| crystal | symmetry | method | result |
|---|---|---|---|
| sodium phosphide | Pm3̄m | WC | unit cell volume 164.5 Å³; number of atoms in the cell 4 |
| RhY | P2₁/m | DFT-r2SCAN | unit-cell volume 84.21 Å³; number of formula units Z 2 |
| In₆ZrHf₅ | Immm | DFT-r2SCAN | unit cell volume (24 atoms) 514.6 Å³ |
| Sn4SSeTe2 | Pm | rev-vdW-DF2 | volume of the conventional unit cell (8 atoms) 233.6 Å³ |
| SnCuY | Pnma | DFT-r2SCAN | unit cell volume (Z = 4) 256.8 Å³ |
| GaAlNP | Pmc21 | DFT-PBEsol | volume of the conventional unit cell (Z = 2) 120.4 Å³ |
| NiIr₂Ge₄ | C2/m | DFT-PBEsol | unit cell volume (14 atoms) 228.7 Å³ |
| ThSi2-type YSi2 | I41/amd | DFT-r2SCAN | unit cell volume 230.2 Å³; number of formula units Z 4; volume per atom 19.18 Å³ |